First-principles data

Crystal & Space group & Case & Method & Remark & Result & measured \\
\hline
Y2Rh5ZnB2 & P4/mbm & - & DFT-r2SCAN & - & V$_{zz}$ at the B nucleus 0.31 ×10²¹ V/m²; boron electric field gradient (EFG) asymmetry parameter 0.64; B quadrupolar coupling magnitude 0.305 MHz; maximum boron nuclear quadrupole resonance (NQR) frequency 0.163 MHz & - \\
monoclinic Sb$_3$Se$_4$ & C2/m, monoclinic & - & r2SCAN+rVV10 & - & density ρ 5.85 g cm⁻³; decomposition energy (negative if stable) 95 meV atom⁻¹; cohesive energy E$_c$ 2.92 eV per atom; electronic DOS g(E$_F$) 0.19 per eV per atom & - \\
hexagonal SrGaAl (10$\bar{1}$0) & P$\bar{6}$m2, hexagonal & top layer Sr, then Ga & DFT-r2SCAN & - & workfunction 2.58 eV & - \\
monoclinic Mn$_2$ZrF$_8$·6H$_2$O & C2/c, monoclinic & - & r2SCAN+U+rVV10 shifted to the HSE06 gap & - & n$_∞$ 1.50; optical dielectric constant 2.26; RI at 589 nm 1.51; zero-frequency electronic birefringence Δn(0) 0.014; Δn(589 nm) 0.014; ν$_d$ 80 & - \\
orthorhombic NiC$_2$N$_4$H$_2$ & Pnnm, orthorhombic & evaluated at temperature T = 300 K & DFT-r2SCAN & - & cutoff frequency for 50% of the phonon heat transport in 100 nm grains 89 cm-1; cutoff frequency for 90% of the phonon heat transport in 100 nm grains 200 cm-1 & - \\
CaPtO$_3$ (110) [Cmcm] on SiO$_2$ (110) [I$\bar{4}$2d], coincidence cell 2 & - & - & r2SCAN+rVV10 & - & shortest distance across the interface 1.64 Å; interface dipole Δ -3.68 eV & - \\
monoclinic KLiNpSe$_3$ & P2$_1$/m, monoclinic & - & r2SCAN+rVV10 & - & atomic volume 28.1 Å^3/atom & - \\
orthorhombic Cs$_2$LiAsO$_4$ & Cmc2$_1$, orthorhombic & - & DFT-r2SCAN & signs depend on the cell's orientation & linear EO (Pockels) coefficient r$_{33}$ 2.47 pm/V; linear EO (Pockels) coefficient r$_{13}$ -2.41 pm/V; linear EO (Pockels) coefficient r$_{51}$ -2.28 pm/V; linear EO (Pockels) coefficient r$_{42}$ 0.58 pm/V; linear EO (Pockels) coefficient r$_{23}$ 0.32 pm/V & - \\
monoclinic SnSi$_2$S$_6$ & C2/c, monoclinic & - & DFT-r2SCAN & - & average self-force constant of Sn 217 N/m; average self-force constant of Si 297 N/m; average self-force constant of S 158 N/m & - \\
monoclinic AgCrP$_2$Se$_6$ & C2, monoclinic & - & r2SCAN+rVV10 & - & second-order elastic constant C$_{46}$ -0.6 GPa & - \\
orthorhombic RbZnAuS$_2$ & Cmme, orthorhombic & - & r2SCAN+rVV10 & - & calculated minimum direct band gap 2.11 eV; bandgap calculated with spin–orbit coupling (SOC) 1.86 eV & - \\
FeP4 & P21/c & - & DFT-r2SCAN & - & V$_{zz}$ at the Fe nucleus -7.85 ×10²¹ V/m²; iron electric field gradient (EFG) asymmetry parameter 0.95 & - \\
orthorhombic Ti$_3$O$_3$N$_2$ & Cmcm, orthorhombic & antisite N on the O sublattice (N$_\text{O}$), 4c site (0, 0.75, 0.25) & DFT-HSE06 & - & transition level (3+/-) above E$_v$ 0.58 eV; transition level (3+/-) below E$_c$ 2.15 eV & - \\
hexagonal La$_3$IrGa$_3$Sn$_2$ & P$\bar{6}$2m, hexagonal & - & DFT-r2SCAN & - & average interband dielectric loss factor ε″ over the 800–2500 nm band 23 & - \\
orthorhombic LaPtGe$_2$ (110) & Cmcm, orthorhombic & - & DFT-r2SCAN & - & workfunction 3.10 eV & - \\
cubic NbN & - & - & r2SCAN0 & - & formation energy per atom -1.09 eV per atom & NbN (ε, hexagonal, P63/mmc): formation enthalpy -236.6 kJ/mol, or -1.226 eV/atom \\
orthorhombic YGeBi & Cmcm, orthorhombic & - & r2SCAN+rVV10 & - & g(E$_F$) 0.31 per eV per atom & - \\
triclinic C$_2$Cl$_{16}$Si$_6$ & P$\bar{1}$, triclinic & pressure: 1.5 GPa & r2SCAN+rVV10 & - & calculated direct gap E$_g$,dir 4.943 eV & - \\
monoclinic La$_4$SnAs$_2$S & P2/m, monoclinic & - & r2SCAN+rVV10 & - & DOS(E$_F$) (with SOC) 0.19 per eV per atom & - \\
triclinic MnGa$_2$S$_2$Se$_2$ & P1, triclinic & - & DFT-r2SCAN & - & m$_e$* 0.74 m_0 & - \\
monoclinic NaYO$_2$ (001) & C2/c, monoclinic & top layer O, then NaY, from the bulk band edges & DFT-r2SCAN & - & valence band maximum below the vacuum level 4.90 eV & - \\
orthorhombic In$_2$TiO$_5$ & Pnma, orthorhombic & evaluated at temperature T = 300 K & DFT-r2SCAN & - & 100 × F$_{cubic}$/F$_{harmonic}$ at classical thermal displacements 15; percentage share of four-phonon interactions in the scattering of heat-conducting phonons 6; percentage contribution of tunneling to thermal conductivity 15 & - \\
orthorhombic Ga$_3$AlP$_2$As$_2$ & Pmm2, orthorhombic & pressure: 1 GPa & DFT (LDA) & - & calculated electronic band gap 1.16 eV & - \\
monoclinic Tl$_3$PbPu$_2$Te$_6$ & C2/m, monoclinic & - & r2SCAN+rVV10 & - & magnitude of the Pu spin magnetic moment with spin-orbit coupling 4.57 Bohr magnetons & - \\
MgB$_{12}$ & - & 2D sheet & DFT-PBEsol & doubtful & density of states N(E) averaged over approximately E$_F$ ± 0.2 eV 0.518 states/eV per atom & - \\
monoclinic HfZr$_3$S$_3$Se$_5$ & Cm, monoclinic & - & HSE06+D3(BJ) & - & calculated electronic band gap 1.14 eV & - \\
orthorhombic Sm$_3$Ir$_2$Si$_2$ & Cmcm, orthorhombic & - & DFT-r2SCAN & - & nearest-neighbour bond length d(Ir–Si) 2.45 Å; nearest-neighbour bond length d(Sm–Ir) 2.97 Å & - \\
tetragonal ErMn$_2$Si$_2$ & I4/mmm, tetragonal & - & PBEsol+DMFT & 4f levels left out & calculated electronic band gap 0.00 eV & - \\
orthorhombic AgScSnS$_4$ & Imma, orthorhombic & holes in the valence band & r2SCAN+SOC & The undoped crystal's own electrons and holes change the coefficient by 10 μV/K or more up to 10¹⁹ per cm³ at 600 K and up to 10²⁰ at 900 K, and the second set's often at heavier doping and lower temperature too. Those values, of which some even have their sign reversed, hang on the gap, and on giving electrons and holes the same relaxation time. r2SCAN usually makes a gap too narrow. HSE06 gives these bands a gap of 0.92 eV & maximum PF/τ at 300 K 14 ×10¹⁰ W/(m K² s); maximum PF/τ at 600 K 36 ×10¹⁰ W/(m K² s); maximum PF/τ at 900 K 51 ×10¹⁰ W/(m K² s) & - \\
orthorhombic V$_4$NiPd & Cmmm, orthorhombic & (001) plane strained biaxially by +3% & DFT-PBEsol & - & atomic volume 12.9 Å^3/atom & - \\
cubic TaMoW$_2$ & Fm$\bar{3}$m, cubic & in the TaNbW$_2$ lattice & DFT-HSE06 & - & calculated electronic band gap 0.00 eV & - \\
hexagonal Hf$_4$GaC$_2$Se & P$\bar{6}$m2, hexagonal & - & DFT-r2SCAN & - & worst-axis resistivity scaling figure of merit ρ$_0$ × λ 55.8 ×10⁻¹⁶ Ω m² & - \\